Computed values

* CaAgRhH6 (calcium silver rhodium hydride) in F-43m, #216, under uniaxial strain of +0.75% in the [001] direction: r2SCAN cell volume per atom 9.6 A^3/atom
* TaTiSi2C4 in P3m1, #156: MS-PBEl cell volume per atom 12.1 A^3/atom
* Ni5RhTe12 (nickel rhodium telluride) in C2/m, #12: r2SCAN+rVV10 cell volume per atom 23.7 A^3/atom
* AgCu2GaS4 in Pmn21: r2SCAN cell volume per atom 19.2 A^3/atom
* PdRuMoO6 (palladium ruthenium molybdenum oxide) in Pc, #7: r2SCAN cell volume per atom 11.4 A^3/atom
* Ce2CdN2Se2 in P42/nmc: r2SCAN cell volume per atom 20.9 A^3/atom
* KNa2PbF8 (potassium sodium lead fluoride) in P2/m, #10: r2SCAN cell volume per atom 16.1 A^3/atom
* TlMnVBr6 in C2: r2SCAN+U+rVV10 cell volume per atom 31.2 A^3/atom